Pd-Co compound PdCo8 [No. 139], +1% biaxial strain in the (001) plane by HSEsol (remark: doubtful: the cells may be in different spin or electronic states, so their differences needn't come from the stated change) -> volume 11.5 Å³ per atom